Calculated properties

crystal & space group & system & functional & remark & surface energy per unit area [J m⁻²] \\
\hline
MgZr2NbO3N3 & R3 & (10-14) surface & r2SCAN meta-GGA & - & 1.52 \\
Ta2Cr3Si & P63/mmc & (10-10) surface, no spin & r2SCAN meta-GGA & - & 3.28 \\
monoclinic N4 Sn1 Sr4(100) & C2/c & - & r2SCAN meta-GGA & - & 0.72 \\
tetragonal Mg3 Si2(100) & P4$_{3}$2$_{1}$2 & 7.8 Å thick film & HSE06 hybrid DFT & doubtful: it includes the strain energy of another functional's geometry & 0.69 \\